Simulation summary

HgGa2Se2 (space group R-3m) | optB86b-vdW | cell volume V (hexagonal axes, Z = 3): 407.2 Å³
Bi7Sb (space group R3m) | PBE | cell volume V (hexagonal axes): 874.0 Å³ | number of atoms in the cell: 24 | volume per atom: 36.42 Å³
BaBiCuTe3 (space group Cmcm) | r²SCAN+rVV10 | cell volume V (24 atoms): 757.4 Å³
Cs2TlAs7 (space group P2_12_12_1) | r²SCAN+rVV10 | cell volume V: 1329 Å³ | number of formula units Z: 4
HfTiTa4 (space group F-43m) | PET-OMat-S (machine-learned potential) | cell volume V: 467.2 Å³ | number of formula units Z: 4
vacancy-ordered double perovskite Rb2TeCl6 (space group Fm-3m) | LDA | cell volume V: 973.9 Å³ | number of formula units Z: 4 | volume per atom: 27.05 Å³
NaPb2PdF11 (space group Cm) | r2SCAN | cell volume V (Z = 2): 465.3 Å³
RbCl2 (space group I4/mmm) | HSE06 | cell volume V: 464.5 Å³ | number of atoms in the cell: 12